Computed values

Within r²SCAN, Pd5Pt2Au (space group No. 12) is found to have a mean net atomic charge of Pd from Bader analysis of 0.09 e, a mean net atomic charge of Pt from Bader analysis of -0.18 e and a mean net atomic charge of Au from Bader analysis of -0.10 e.

P-type carriers in Pb2(BO3)Br (space group No. 150) was studied in r2SCAN + SOC, where its Seebeck coefficient at 300 K and a carrier concentration of 1e+18 cm⁻³ equals 638 μV K⁻¹, its Seebeck coefficient at 300 K and a carrier concentration of 1e+19 cm⁻³ equals 441 μV K⁻¹, its Seebeck coefficient at 300 K and a carrier concentration of 1e+20 cm⁻³ equals 253 μV K⁻¹ and its Seebeck coefficient at 300 K and a carrier concentration of 1e+21 cm⁻³ equals 110 μV K⁻¹.